| formula | symmetry | functional | result |
|---|---|---|---|
| Sn$_4$PtPd$_{15}$ | P4/mmm | r2SCAN meta-GGA | smallest palladium–palladium separation d$_{min}$ 2.78 Å; d$_{NN}$(Pd–Pt) 2.78 Å; d$_{NN}$(Pd–Sn) 2.78 Å |
| Mn$_2$Cd$_3$Te$_5$ | I$\bar{4}$m2 | r²SCAN+rVV10 | d$_{NN}$(Mn–Te) 2.72 Å; d$_{NN}$(Cd–Te) 2.81 Å |